SevenNet-l3i5 (machine-learned potential) gives rhombohedral CuGaGe2O6 [R3, #146] a cell volume (hexagonal axes) of 305.5 Å³, a number of atoms in the cell of 30 and a volume per atom of 10.18 Å³.
MS1 predicts that cubic CsRbSe [F-43m, #216] has a unit cell volume of 579.7 Å³ and a number of formula units Z of 4.